{"compound": "Ta3WSe2S6", "space_group": "Imm2", "method": "rev-vdW-DF2", "unit cell volume (Z = 2) [Å³]": 467.5, "volume per atom [Å³]": 19.48}
{"compound": "TiSiCSn", "space_group": "Pmm2, orthorhombic", "method": "PET-OMat-S (machine-learned potential)", "volume of the conventional unit cell [Å³]": 70.67, "number of atoms in the cell": 4}
{"compound": "delafossite CuScO2", "space_group": "R-3m", "method": "rigid-ion Morse (force field)", "cell volume (hexagonal axes) [Å³]": 152.7, "number of atoms in the cell": 12}
{"compound": "BaSrZnMoO6", "space_group": "F-43m, cubic", "method": "PBEsol", "volume of the unit cell [Å³]": 510.3, "number of formula units Z": 4, "volume per atom [Å³]": 12.76}